r²SCAN gives Sr7Ge3N2 (space group Cmmm) a nitrogen electric field gradient (Vzz) of 0.67 ×10²¹ V/m², an EFG asymmetry parameter η at the N site of 0.54, a magnitude of e²qQ/h at the N site of 0.331 MHz and a highest nuclear quadrupole resonance frequency of nitrogen of 0.293 MHz.